Calculations on yttrium lead germanide (Y₄PbGe₇) [Cm, No. 8] with PBEsol yield a unit cell volume (24 atoms) of 516.4 Å³.
With rev-vdW-DF2, we obtain for BiSb₅Se₄S₂Te₃ [P1, No. 1] a unit cell volume (15 atoms) of 429.8 Å³ and a volume per atom of 28.65 Å³.
With PBEsol, we obtain for PbSi₅C₅Sn [Cm, No. 8] a unit cell volume (24 atoms) of 349.0 Å³.
Calculations on lanthanum platinum indium germanide (La₄PtIn₂Ge₃) [Immm, No. 71] with PBE yield a unit cell volume (40 atoms) of 1053 Å³.
Calculations on magnesium zinc oxide (Mg₅ZnO₆) [Amm2, No. 38] with MACE-MPA-0 (machine-learned potential) yield a unit cell volume of 272.1 Å³ and a number of atoms in the cell of 24.
Calculations on the Ti-Au-In-Pb compound Ti₆Au₄InPb [I4/mmm, No. 139] with PBEsol yield a unit cell volume (24 atoms) of 414.2 Å³ and a volume per atom of 17.26 Å³.
With PET-OMAD-S (machine-learned potential), we obtain for lanthanum rhodium phosphide (LaRhP) [P-6m2, No. 187] a unit cell volume (3 atoms) of 59.98 Å³ and a volume per atom of 19.99 Å³.
With PBEsol, we obtain for the Nb-Pt compound Nb₄Pt [Fmmm, No. 69] a unit cell volume (20 atoms) of 339.0 Å³ and a volume per atom of 16.95 Å³.
With r²SCAN, we obtain for barium magnesium fluoride (Ba₆Mg₁₁F₃₄) [P-1, No. 2] a unit cell volume of 671.2 Å³ and a number of formula units Z of 1.
With r²SCAN, we obtain for rubidium niobium chloride (Rb₂NbCl₆) [Fm-3m, No. 225] a unit cell volume of 1021 Å³, a number of formula units Z of 4 and a volume per atom of 28.36 Å³.
Calculations on SnH₃Cl [Cmc2₁, No. 36] with r2SCAN+D3(BJ) yield a unit cell volume (20 atoms) of 358.8 Å³ and a volume per atom of 17.94 Å³.
With r²SCAN, we obtain for the Sc-Co-Ga-Sn compound Sc₃Co₃Ga₂Sn [P-62m, No. 189] a unit cell volume of 150.7 Å³ and a number of formula units Z of 1.
Calculations on W₃P₂N [R32, No. 155] with PET-OMAD-S (machine-learned potential) yield a unit cell volume (hexagonal axes, Z = 3) of 232.0 Å³.
Calculations on Mo2BrF5 [Cm] with r2SCAN+rVV10 yield a unit cell volume of 270.6 Å³ and a number of formula units Z of 2.
Calculations on aluminum nitride (AlN) [Fm-3m, No. 225] with r2SCAN+rVV10 yield a unit cell volume of 65.45 Å³, a number of formula units Z of 4 and a volume per atom of 8.181 Å³.
With r²SCAN, we obtain for cerium scandium silicide (CeScSi₃) [Cmcm, No. 63] a unit cell volume of 386.8 Å³ and a number of atoms in the cell of 20.
Calculations on PbSnS2 [P21/m] with rVV10 yield a unit cell volume of 211.4 Å³ and a number of formula units Z of 2.
Calculations on the Co-Pd compound CoPd₃ [P6₃/mmc, No. 194] with r²SCAN yield a unit cell volume of 113.4 Å³, a number of formula units Z of 2 and a volume per atom of 14.17 Å³.
With SevenNet-l3i5 (machine-learned potential), we obtain for the Mn-Fe-Sn compound Mn₂FeSn [Ama2, No. 40] a unit cell volume (Z = 4) of 223.7 Å³ and a volume per atom of 13.98 Å³.
With WC, we obtain for rorisite (CaFCl) [P4/nmm, No. 129] a unit cell volume (6 atoms) of 100.8 Å³.
Calculations on AgNaKRbF₆ [F-43m, No. 216] with PBEsol yield a unit cell volume (Z = 4) of 631.5 Å³ and a volume per atom of 15.79 Å³.
With r²SCAN, we obtain for rubidium thallium aluminum hydride (Rb₂TlAlH₆) [Fm-3m, No. 225] a unit cell volume (Z = 4) of 635.2 Å³.
With PBEsol, we obtain for Al₃GaAs₂Sb₂ [P-4m2, No. 115] a unit cell volume of 206.5 Å³, a number of atoms in the cell of 8 and a volume per atom of 25.82 Å³.
Calculations on CeCo2Ge2 [I4/mmm] with PBEsol yield a unit cell volume of 157.9 Å³ and a number of atoms in the cell of 10.